According to DFT-r2SCAN, Ni2PtY5 (space group I4/mcm) has a unit cell volume of 740.5 Å³, a number of formula units Z of 4 and a volume per atom of 23.14 Å³.

According to vdW-DF3-opt2, PdTl6 (space group P4/mmm) has a unit cell volume (Z = 1) of 193.7 Å³ and a volume per atom of 27.68 Å³.

According to DFT (LDA), NbPt3Se8 (space group P2/m) has a unit cell volume of 248.4 Å³ and a number of formula units Z of 1.

At the DFT-r2SCAN level, InLiPdRh (space group F-43m) shows a unit cell volume (Z = 4) of 240.5 Å³.

At the DFT-PBEsol level, Au6HfMn (space group C2/m) shows a unit cell volume (Z = 2) of 272.0 Å³.

According to DFT-PBEsol, KTiPBr2 (space group P-6m2) has a unit cell volume of 138.6 Å³, a number of formula units Z of 1 and a volume per atom of 27.71 Å³.

According to optB86b-vdW, C2Nb3Se2 (space group R-3m) has a unit cell volume (hexagonal axes) of 326.1 Å³ and a number of formula units Z of 3.

According to DFT-PBEsol, CrNi4Se8 (space group F-43m) (remark: not the ground state) has a unit cell volume (Z = 4) of 969.6 Å³.

According to r2SCAN+rVV10, Ra3SeSi3Sn (space group Pnma) has a unit cell volume of 1114 Å³, a number of atoms in the cell of 32 and a volume per atom of 34.82 Å³.

According to DFT-r2SCAN, MgY3 (space group P63/mmc) has a unit cell volume of 244.9 Å³ and a number of formula units Z of 2.

At the rVV10 level, 2H-molybdenum ditelluride (space group P63/mmc) shows a unit cell volume of 160.6 Å³, a number of atoms in the cell of 6 and a volume per atom of 26.77 Å³.

At the DFT-r2SCAN level, C3Pb3Si2 (space group Fmm2) shows a unit cell volume of 630.6 Å³ and a number of formula units Z of 4.

According to DFT-PBEsol, 2H-molybdenum diselenide has a unit cell volume of 121.6 Å³ and a number of atoms in the cell of 6.

At the vdW-DF-cx level, CsORb (space group F-43m) shows a unit cell volume (12 atoms) of 318.7 Å³ and a volume per atom of 26.56 Å³.

At the r2SCAN+D3(BJ) level, BrHgI2 (space group P1) shows a unit cell volume (8 atoms) of 305.4 Å³ and a volume per atom of 38.17 Å³.

At the r2SCAN+rVV10 level, Al3CuN5P (space group P-421m) shows a unit cell volume (Z = 4) of 400.0 Å³ and a volume per atom of 10.00 Å³.

At the r2SCAN+rVV10 level, Cl6Rb4Sr (space group R-3c) shows a unit cell volume (hexagonal axes, 66 atoms) of 2177 Å³.

At the r2SCAN+SOC level, Cs3KAg2SbAs (space group Pm) shows a unit cell volume (8 atoms) of 303.7 Å³ and a volume per atom of 37.96 Å³.

According to DFT-PBEsol, VMoCo2Si2 (space group Pmn21) has a unit cell volume of 143.8 Å³ and a number of atoms in the cell of 12.

At the PET-OMat-S+D3(BJ) (machine-learned potential) level, CH6BF4N3 (space group R3m) shows a unit cell volume (hexagonal axes) of 420.2 Å³ and a number of atoms in the cell of 45.

According to SevenNet-0 (machine-learned potential), CuInO3SSr2 (space group P4/nmm) has a unit cell volume (16 atoms) of 267.9 Å³ and a volume per atom of 16.74 Å³.

According to DFT-r2SCAN, AlCo2Si (space group P4/mmm) has a unit cell volume (4 atoms) of 43.27 Å³.

At the r2SCAN+rVV10 level, I3Lu2N2Y (space group C2/m) shows a unit cell volume of 411.2 Å³ and a number of atoms in the cell of 16.

According to DFT-PBEsol, BeMgSe2 (space group I-42d) has a unit cell volume (16 atoms) of 337.0 Å³ and a volume per atom of 21.06 Å³.